First-principles data

crystal	symmetry	case	theory	result
AsIn4P3	P-43m	O substitutional on P, at the defect's most favorable μ limit	r2SCAN+rVV10 with HSE06 band edges	formation energy E_f of the defect with charge +1 for a Fermi level at the top of the valence band 0.93 eV; formation energy E_f of the defect with charge 0 for a Fermi level at the top of the valence band 1.90 eV; formation energy E_f of the defect with charge -1 for a Fermi level at the top of the valence band 2.96 eV
F6In3Sc	I4/m	-	r2SCAN meta-GGA	EFG V_zz (Sc) -0.131 ×10²¹ V/m²; EFG asymmetry parameter η at the Sc site 0.00; abs(C_Q) for Sc 0.697 MHz; highest pure quadrupole resonance frequency of scandium 0.149 MHz
BaO9TeW2	P21	(001) surface, O-terminated, with Te beneath, from the bulk band edges	HSE06 hybrid DFT	surface electron affinity 4.11 eV
In4Pd3Pt	R3	-	r2SCAN meta-GGA	EFG V_zz (Pd) -0.77 ×10²¹ V/m²; EFG asymmetry parameter η at the Pd site 0.79; abs(C_Q) for Pd 12.3 MHz; highest pure quadrupole resonance frequency of palladium 3.37 MHz
CrO7P2	C2	-	r2SCAN+U	logarithmic derivative of the magnetic moment with respect to volume 1.07; K 128 GPa
MgPSbSi	I212121	in the MgSiPAs lattice	HSE06 hybrid DFT	lowest zone-center optical phonon frequency (negative if imaginary) 49.25 cm-1
MoN2OSr	P1	-	r2SCAN meta-GGA	hole effective mass at 23° from the normal to the bc plane 0.79 m_0; hole effective mass along a direction 30° from [01−1] 1.1 m_0; hole effective mass along a direction 4° from [111] 5.2 m_0
C6H4Ag2N8	Pna21	-	r2SCAN+rVV10 shifted to the HSE06 gap	photon energy at which the direct absorption coefficient reaches 1 μm⁻¹ 3.19 eV; calculated absorption edge offset above E_g 0.35 eV; photon energy at which the direct absorption coefficient reaches 10 μm⁻¹ 4.83 eV; direct optical absorption coefficient α at λ = 589 nm 0.00 per μm; ideal solar conversion efficiency of a 0.5 micron thick PV cell without phonon-assisted absorption 2.9 %